TaSe2H (space group R3m) / rVV10 / K_0: 53 GPa
ordered AlAs0.25P0.75 (space group Amm2, orthorhombic) / r2SCAN+rVV10 / K_0: 88 GPa
Y3Pd2Cu (space group P21/m, monoclinic) / r2SCAN meta-GGA / K_0: 83 GPa
SrCa2Al4 (space group Immm, orthorhombic) / r2SCAN meta-GGA / K_0: 36 GPa
BN2 (space group Pa-3, cubic) / r2SCAN meta-GGA / K_0: 324 GPa
Sc5NbGa6 (space group C2/m, monoclinic) / r2SCAN meta-GGA / K_0: 91 GPa
TaNiB (space group Pnma, orthorhombic) / r2SCAN meta-GGA / K_0: 291 GPa
LiAg2NbSe4 (space group P-42m, tetragonal) / r2SCAN meta-GGA / K_0: 17 GPa
Ti2AgIn3 (space group P4/mmm) / r2SCAN meta-GGA / K_0: 89 GPa
Ba2NiC2 (space group P-3m1, trigonal) / r2SCAN meta-GGA / K_0: 57 GPa
MgTi2O4 (space group P1, triclinic) / r2SCAN+U / K_0: 167 GPa
Ba3Rh4In2 (space group C2/m, monoclinic) / r2SCAN meta-GGA / K_0: 60 GPa